Crystal, Space group, Method, Result
VCo3S4, "P-43m, no. 215", HISS, volume of the unit cell 133.1 Å³; number of formula units Z 1
ordered Mg2Hf0.5Zr0.5Pb, "P4/mmm, no. 123", PET-MAD-S 1.6 (machine-learned potential), unit-cell volume 177.8 Å³; number of atoms in the cell 8; volume per atom 22.22 Å³
RuRh8, I4/mmm, PET-OMat-S (machine-learned potential), unit cell volume (Z = 2) 252.1 Å³
InAl5N5As, P3m1, MACE-MPA-0 (machine-learned potential), conventional cell volume 156.2 Å³; number of atoms in the cell 12
ordered Al0.5In0.5, "P4/mmm, no. 123", DFT-PBE, volume of the unit cell (2 atoms) 44.37 Å³; volume per atom 22.18 Å³
Tl4CdI6, "P4/mnc, no. 128", OFR2, unit-cell volume (Z = 2) 794.9 Å³; volume per atom 36.13 Å³
Mg2AsBr, R3m, vdW-DF, unit-cell volume (hexagonal axes) 370.5 Å³; number of atoms in the cell 12; volume per atom 30.87 Å³
Mn2Co3Si, "P63/mmc, no. 194", DFT-r2SCAN, conventional cell volume 145.9 Å³; number of formula units Z 2; volume per atom 12.16 Å³
rock salt strontium telluride, -, DFT-PBEsol, unit cell volume (8 atoms) 288.3 Å³
Ga2Se5, "I4/m, no. 87", DFT-PBEsol, unit cell volume (Z = 2) 334.4 Å³
SnGeSb2Se5, "R3m, no. 160", DFT (LDA), volume of the unit cell (hexagonal axes) 679.8 Å³; number of formula units Z 3
copper zinc silicon selenide, "Pmn21, no. 31", DFT-r2SCAN, unit cell volume 338.1 Å³; number of atoms in the cell 16; volume per atom 21.13 Å³
TiMo2, "Fmmm, no. 69", PET-OMAD-S (machine-learned potential), unit cell volume (Z = 4) 184.5 Å³
CuNiAsO4, P21/c, PBE+U, conventional cell volume 379.7 Å³; number of atoms in the cell 28
B1 cadmium oxide, -, rVV10, unit cell volume (8 atoms) 109.9 Å³
AgAu, "P3m1, no. 156", PET-OMat-S (machine-learned potential), unit cell volume (4 atoms) 71.43 Å³
Ba2Nb2O7, C2/m, DFT-r2SCAN, unit cell volume (22 atoms) 449.1 Å³
CsCl-type SiCo, Pm-3m, DFT (LDA), unit-cell volume 20.45 Å³; number of formula units Z 1; volume per atom 10.23 Å³
Fr3AtI2Br3Cl3, "Cm, no. 8", DFT-r2SCAN, cell volume 969.1 Å³; number of atoms in the cell 24; volume per atom 40.38 Å³
thorium oxytelluride, "P4/nmm, no. 129", DFT-PBEsol, volume of the conventional unit cell 126.3 Å³; number of atoms in the cell 6
chalcopyrite cadmium tin arsenide, "I-42d, no. 122", DFT-PBEsol, cell volume (Z = 4) 448.3 Å³
Cd2PAt, I-42d, DFT-HSE06, cell volume V 537.8 Å³; number of formula units Z 4
HP1-silicon disulfide, "P21/c, no. 14", DFT (LDA), cell volume 258.3 Å³; number of formula units Z 4
ζ′-Au5Sn, -, r²SCAN+D3(BJ)-ATM+SOC, "cell volume V (hexagonal axes, 18 atoms) 324.6 Å³; volume per atom 18.03 Å³"
BaLu2Se4, "P2/m, no. 10", HSEsol, conventional cell volume 212.3 Å³; number of formula units Z 1
orthorhombic Nd2NiO4, "Cmce, no. 64", r²SCAN+U, cell volume V (Z = 4) 367.1 Å³
Ta2BAs2, "P-3m1, no. 164", r²SCAN+rVV10, conventional cell volume (Z = 1) 85.85 Å³; volume per atom 17.17 Å³
NaZnSH, R-3m, DFT-PBEsol, unit cell volume (hexagonal axes) 390.7 Å³; number of formula units Z 6
YCdSbTe, "P3m1, no. 156", DFT-HSE06, unit cell volume (Z = 1) 130.2 Å³; volume per atom 32.55 Å³
ZrSnF6, "Cmme, no. 67", r²SCAN+rVV10, unit cell volume 440.6 Å³; number of formula units Z 4
NiTiO3, R3, SevenNet-0 (machine-learned potential), "volume of the unit cell (hexagonal axes, Z = 12) 628.0 Å³; volume per atom 10.47 Å³"
HfGaAl, "Pmma, no. 51", DFT-HSE06, cell volume V (Z = 2) 104.2 Å³